Computed values

When AlPdY2 (P4/mmm) is calculated with r2SCAN, the cell volume V (Z = 1) is 90.04 Å³.

When Br5In2K3 (I4/mmm) is calculated with PET-OMat-S (machine-learned potential), the cell volume V is 752.0 Å³, the number of atoms in the cell is 20 and the volume per atom is 37.60 Å³.

When Pt2S6Sn (P-31m) is calculated with PET-MAD-S 1.6+D3(BJ) (machine-learned potential), the cell volume V is 183.4 Å³ and the number of formula units Z is 1.

When F8Mn3 (C2/m) is calculated with r²SCAN+U, the cell volume V (22 atoms) is 295.5 Å³.